DFT results

CaLa2Al2 (Cmmm) was studied in r²SCAN, where its interstitial electron count per f.u. equals 0.03.